Crystal & Functional & Unit cell volume [Å³] & Number of formula units Z & Volume per atom [Å³] \\
\hline
chalcopyrite silver aluminum sulfide & HSE06 & 341.2 & 4 & 21.32 \\